DFT results

Calculations on tellurium (space group No. 152) (+1% uniaxial strain along [0001]) with GGA-PBEsol (remark: doubtful: it relaxed to a cell whose proportions differ from the given one's by over 8%) yield a lowest zone-center optical phonon frequency (negative if imaginary) of 80.55 cm-1.
Calculations on TlAsTe2 (space group No. 160) with PET-OMat-S (machine-learned potential) yield a volume per atom of 31.5 Å³/atom.
Calculations on C10H10FeN4O10 (space group No. 2) (at 4.5 GPa) with HSE yield a maximum site-projected spin moment of 3.593 μ_B.
Calculations on SrAlON (space group No. 29) with r²SCAN yield a bulk modulus of 114 GPa.
With HSE06 with spin–orbit coupling, we obtain for the interface of AlAs1−xSbx (x = 0.1875) with InxGa1−xAs (x = 0.3125) (substrate: InP(001)) a conduction-band edge of the second layer above that of the first layer of -0.618 eV, a valence-band edge of the first layer above that of the second layer of -0.285 eV, a calculated bandgap of the first layer of 1.491 eV and a calculated bandgap of the second layer of 0.589 eV.
With WC, we obtain for epsilon-tricobalt nitride (spins alternating (0001) planes) (remark: doubtful: it includes the strain energy of another functional's geometry) a total energy with respect to the ferromagnetically initialised solution of 33.63 meV per Co atom.
Calculations on Ba2CoSn (space group No. 160) with PET-OMat-S (machine-learned potential) yield a lowest zone-center optical phonon frequency (negative if imaginary) of 47.60 cm-1.
Calculations on Cs2Rb3InCl6 (space group C2/m) with r2SCAN+rVV10 yield an energy above the ground-state hull of 58 meV per atom, a cohesive energy of the solid of 3.26 eV per atom and a ρ_calc of 3.22 g/cm^3.
Calculations on BaCuP2O7 (space group P-1) with r2SCAN+U yield a net magnetic moment μ of 0.00 μB/atom.
With r²SCAN, we obtain for AuZn7 (space group No. 225) a calculated VBM–CBM gap of 0.00 eV.
Calculations on YCoGe2 (space group Cmcm) with LDA (remark: doubtful: it includes the strain energy of another functional's geometry) yield an E_form of -0.73 eV per atom.
Experiment gives Pb2VO2(SeO3)2Cl (monoclinic) a band gap of 2.41 eV. With r2SCAN0, we obtain for Pb2VO2(SeO3)2Cl (space group P21) a calculated VBM–CBM gap of 3.53 eV.
With r2SCAN+U, we obtain for Sr2YFe3O8 (space group No. 123) an energy above the ground-state hull of 0.0 meV per atom and a ρ_calc of 5.31 g/cm^3.
Calculations on MgTi3N4 (space group No. 65) with r²SCAN yield a position of the reflectivity dip of 610 nm and a R_min at the reflectivity dip of 16 %.
Calculations on Cd3SeC3 (space group No. 187) with HSE yield a lowest zone-center optical phonon frequency (negative if imaginary) of -446.8 cm-1.
With r²SCAN, we obtain for Zr6CuAg (space group No. 139) an EFG V_zz (Cu) of -3.14 ×10²¹ V/m², a Cu quadrupolar asymmetry parameter η_Q of 0.00, a size of the Cu NMR quadrupolar coupling C_Q of 16.7 MHz, a highest nuclear quadrupole resonance frequency of copper of 8.34 MHz, an EFG V_zz (Ag) of -4.17 ×10²¹ V/m² and an Ag quadrupolar asymmetry parameter η_Q of 0.00.
With PET-OMat-S (machine-learned potential), we obtain for ordered Zr0.5Ti0.5Sb (space group No. 166) a B_0 of 89 GPa.
Calculations on CaLaGa3S7 (space group P21) with r2SCAN+rVV10 yield a shear elastic modulus of 24 GPa and an E of 62 GPa.
Calculations on MnAlSi (space group No. 43) with r2SCAN+rVV10 yield a calculated min. direct gap of 0.98 eV.
With PET-OMat-S (machine-learned potential), we obtain for a neutral Nb-on-Mo antisite in NbWMo2Si8 (space group I4/mmm) (24-atom cell, from the pure elements) an E_form of 0.22 eV.
Calculations on Ti5TaO12 (space group No. 12) with r²SCAN yield a net magnetic moment μ of 0.06 μB/atom.
Calculations on Sc4Hf2Sn3N3 (space group No. 15) with r²SCAN yield a density of states at the Fermi level of 0.33 per eV per atom.
Calculations on a substitutional carbon impurity at the nitrogen site (next to 3 Ga and 1 Mg) in MgGa2SnN4 (space group No. 6) (1 in 16) with HSE yield a calculated largest spacing between adjacent energy levels near the Fermi level of 1.753 eV, a calculated E_LUMO − E_HOMO of 1.753 eV, a M_tot per cell of 1 μ_B and a maximum site-projected spin moment of 0.510 μ_B.
Calculations on CaZnO2 (space group No. 33) with r²SCAN yield a B/G of 4.35, a longitudinal wave velocity of 5.31 km/s, a transverse sound velocity of 2.23 km/s, a Debye velocity of 2.52 km/s, a Debye temp. of 310 K and an amorphous limit of the lattice thermal conductivity of 0.93 W m⁻¹ K⁻¹.
With r²SCAN, we obtain for Sn2Nb2O7 (space group No. 12) an E_form of -2.27 eV per atom.
Calculations on Mn3RhS6 (space group No. 148) with r²SCAN yield a net magnetic moment μ of 0.00 μB/atom.
With r2SCAN+U, we obtain for NaCu2UBr8 (space group P-1) an average QTAIM charge of Na of 0.88 e, an average QTAIM charge of Cu of 0.70 e, an average QTAIM charge of U of 2.25 e and an average QTAIM charge of Br of -0.57 e.
Calculations on Fr2Tl3Pb (space group No. 15) with r²SCAN yield a plasma energy ħω_p of 3.11 eV, a Fermi velocity v_F (rms) of 6.63 ×10⁵ m/s, a figure of merit ρ_0λ of 35.1 ×10⁻¹⁶ Ω m², a plasma frequency along the direction where it is lowest of 0.46 eV, a largest principal value of ω_p of 5.31 eV and a ρ_0λ along the best axis of 12.2 ×10⁻¹⁶ Ω m².
With r2SCAN+rVV10, we obtain for orthorhombic CsS(011)/orthorhombic Ca2SiO4(010) a work of separation of 0.75 J m-2, a minimum interfacial distance of 2.81 Å and an interface dipole potential of -1.14 eV.
With r²SCAN, we obtain for GaSc2In3N6 (space group P3m1) a lowest zone-center optical phonon frequency (negative if imaginary) of 65.84 cm-1, an orientation-averaged phonon thermal conductivity at room temperature of 4.324 W m⁻¹ K⁻¹, a phonon thermal conductivity κ_ph in the plane normal to c at room temperature of 4.836 W m⁻¹ K⁻¹ and an isotropic average of the lattice thermal conductivity tensor at room temperature in the absence of isotopic disorder of 4.329 W m⁻¹ K⁻¹.
Calculations on CoIr2Ni3Si6 (space group No. 99) with MACE-MPA-0 (machine-learned potential) yield an E_form of -0.47 eV per atom.
With r²SCAN, we obtain for GdYCu2O2S2 (space group No. 99) a 5d orbital population per Gd atom (occupied states) of 1.3, a gadolinium 5d band centre (filled states only, valence band top at zero) of -4.22 eV, a 4f orbital population per Gd atom (occupied states) of 7.1, a gadolinium 4f band centre (filled states only, valence band top at zero) of -4.33 eV, a 4d orbital population per Y atom (occupied states) of 1.3 and an yttrium 4d band centre (filled states only, valence band top at zero) of -4.24 eV.